Simulation summary

Calculations on FeYOSe$_2$ (No. 12) with PBEsol yield a cell volume (20 atoms) of 317.6 Å³.

Calculations on InMg$_5$Sb$_4$ (No. 164) with r²SCAN yield a cell volume (10 atoms) of 270.4 Å³.